PBEsol with spin–orbit coupling run on Ir3VY2 in R-3m, no. 166 finished: phonon energy below which half of the resistivity at 77 K lies = 15 meV
PBEsol with spin–orbit coupling run on ordered ZrSb0.5P0.5 in P63/mmc, no. 194 finished: phonon energy below which half of the resistivity at 77 K lies = 18 meV
PBEsol with spin–orbit coupling run on Ta2HfC3 in Immm, no. 71 finished: phonon energy below which half of the resistivity at 77 K lies = 15 meV
r2SCAN run on ordered Zr0.5Ti0.5N in R-3m, no. 166 finished: phonon energy below which half of the resistivity at 77 K lies = 21 meV